Simulation summary

calcite-type InBO3 (R-3c), Be on B's site
functional: r2SCAN with HSE06 band edges
remark: further charges may be stable
number of unpaired electrons in the 0 charge state: 1
number of unpaired electrons in the -1 charge state: 0.00

inverse spinel MgGa$_{2}$O$_{4}$ (Imma, No. 74), Fe replacing Mg
functional: r2SCAN with HSE06 band edges
number of unpaired electrons in the +3 charge state: 3
number of unpaired electrons in the +2 charge state: 2
number of unpaired electrons in the +1 charge state: 5
number of unpaired electrons in the 0 charge state: 4

In2TiO5 (Pnma), Mg on In's site, site 4c at 0.17 0.25 0.74
functional: r2SCAN with HSE06 band edges
number of unpaired electrons in the +2 charge state: 1
number of unpaired electrons in the -1 charge state: 0.00

ordered Sr$_{0.5}$Ca$_{1.5}$Ge (Pmc2$_{1}$, No. 26), Sr vacancy
functional: r2SCAN with HSE06 band edges
remark: further charges may be stable
number of unpaired electrons in the +1 charge state: 1
number of unpaired electrons in the -2 charge state: 0.00

Sr$_{2}$CaWO$_{6}$ (P2$_{1}$/c, No. 14), O vacancy, on the 4e position, fractional coordinates 0.27, 0.73, 0.45
functional: r2SCAN with HSE06 band edges
remark: further charges may be stable
number of unpaired electrons in the +2 charge state: 0.00
number of unpaired electrons in the +1 charge state: 1
number of unpaired electrons in the 0 charge state: 0.00

ZnMo$_{2}$O$_{7}$ (P2$_{1}$, No. 4), Li replacing Zn
functional: r2SCAN with HSE06 band edges
number of unpaired electrons in the +1 charge state: 0.00
number of unpaired electrons in the 0 charge state: 1
number of unpaired electrons in the -1 charge state: 0.00

CaCuAs (P63/mmc), interstitial As
functional: r2SCAN with HSE06 band edges
remark: further charges may be stable
number of unpaired electrons in the -1 charge state: 0.00
number of unpaired electrons in the -2 charge state: 1

Ca3In2Si3O12 (Ia-3d), Ca vacancy
functional: r2SCAN with HSE06 band edges
remark: further charges may be stable
number of unpaired electrons in the -1 charge state: 1
number of unpaired electrons in the -2 charge state: 0.00

CdSiAsP (Cc), Nb on Si's site
functional: r2SCAN with HSE06 band edges
number of unpaired electrons in the +1 charge state: 0.00
number of unpaired electrons in the 0 charge state: 1
number of unpaired electrons in the -1 charge state: 2

ordered ZnGe$_{0.5}$Si$_{0.5}$P$_{2}$ (I$\bar{4}$, No. 82), Ge vacancy
functional: r2SCAN with HSE06 band edges
remark: further charges may be stable
number of unpaired electrons in the +2 charge state: 0.00
number of unpaired electrons in the +1 charge state: 1
number of unpaired electrons in the 0 charge state: 0.00
number of unpaired electrons in the -3 charge state: 1

BaZn$_{3}$Sn$_{4}$O$_{12}$ (Im$\bar{3}$, No. 204), K replacing Ba
functional: r2SCAN with HSE06 band edges
number of unpaired electrons in the +1 charge state: 0.00
number of unpaired electrons in the 0 charge state: 1
number of unpaired electrons in the -1 charge state: 0.00

BaZnP2O7 (P-1), Al on Zn's site
functional: r2SCAN with HSE06 band edges
number of unpaired electrons in the +1 charge state: 0.00
number of unpaired electrons in the 0 charge state: 1
number of unpaired electrons in the -1 charge state: 0.00

AuAlTe$_{2}$ (Ibam, No. 72), Te-on-Al antisite defect
functional: r2SCAN+rVV10 with HSE06 band edges
number of unpaired electrons in the +1 charge state: 0.00
number of unpaired electrons in the 0 charge state: 1
number of unpaired electrons in the -1 charge state: 0.00

PbTi$_{2}$O$_{6}$ (C2/m, No. 12), Sb replacing Pb
functional: r2SCAN with HSE06 band edges
number of unpaired electrons in the +1 charge state: 0.00
number of unpaired electrons in the 0 charge state: 1

ordered Cd$_{0.125}$Zn$_{0.875}$Se (F$\bar{4}$3m, No. 216), Se interstitial
functional: r2SCAN with HSE06 band edges
number of unpaired electrons in the +1 charge state: 1
number of unpaired electrons in the 0 charge state: 0.00

BaV8O21 (P-1), Ba vacancy
functional: r2SCAN with HSE06 band edges
remark: further charges may be stable
number of unpaired electrons in the +2 charge state: 2
number of unpaired electrons in the -2 charge state: 0.00

delafossite CuAlO2 (R-3m), C on O's site
functional: r2SCAN with HSE06 band edges
number of unpaired electrons in the 0 charge state: 2
number of unpaired electrons in the -1 charge state: 1
number of unpaired electrons in the -2 charge state: 0.00

pyrochlore La$_{2}$Zr$_{2}$O$_{7}$, Zr vacancy
functional: r2SCAN with HSE06 band edges
number of unpaired electrons in the +4 charge state: 0.00
number of unpaired electrons in the +1 charge state: 1
number of unpaired electrons in the -1 charge state: 1
number of unpaired electrons in the -2 charge state: 0.00
number of unpaired electrons in the -4 charge state: 0.00

Ca4GeN4 (P21/c), C on N's site, site 4e at 0.4 0.52 0.61
functional: r2SCAN with HSE06 band edges
remark: further charges may be stable
number of unpaired electrons in the +3 charge state: 0.00
number of unpaired electrons in the +2 charge state: 1
number of unpaired electrons in the +1 charge state: 0.00
number of unpaired electrons in the -1 charge state: 0.00

ordered Sn$_{0.5}$Ge$_{0.5}$O$_{2}$ (I4$_{1}$md, No. 109), Al replacing Ge
functional: r2SCAN with HSE06 band edges
remark: further charges may be stable
number of unpaired electrons in the 0 charge state: 1
number of unpaired electrons in the -1 charge state: 0.00

hexagonal GaN, Eu replacing Ga
functional: r2SCAN with HSE06 band edges
number of unpaired electrons in the 0 charge state: 6
number of unpaired electrons in the -1 charge state: 7

Ba$_{3}$SrSb$_{2}$O$_{9}$ (P$\bar{1}$, No. 2), Sr vacancy, at (0, 0, 0.5) on the 1b Wyckoff position
functional: r2SCAN with HSE06 band edges
number of unpaired electrons in the -2 charge state: 0.00

KBi$_{2}$CuS$_{4}$ (Cmc2$_{1}$, No. 36), N replacing S, site at 0 0.27 0.64, multiplicity 4, Wyckoff letter a
functional: r2SCAN with HSE06 band edges
remark: further charges may be stable
number of unpaired electrons in the 0 charge state: 1
number of unpaired electrons in the -1 charge state: 0.00

RhPSe (P2$_{1}$3, No. 198), Cl replacing Se
functional: r2SCAN with HSE06 band edges
remark: further charges may be stable
number of unpaired electrons in the +1 charge state: 0.00
number of unpaired electrons in the 0 charge state: 1